First-principles data

compound  symmetry  functional  result
K2UNpS6  P21/c  r²SCAN+rVV10  cell volume V (20 atoms) 532.4 Å³
CdZnSi2As4  I-4  vdW-DF3-opt2  unit cell volume (16 atoms) 369.8 Å³; volume per atom 23.11 Å³
Fe6AlSn  P4/mmm  GGA-PBEsol  cell volume 97.00 Å³; number of formula units Z 1
Cs2LiBiBr6  P4/mmm  GGA-PBE  unit cell volume 387.0 Å³; number of formula units Z 1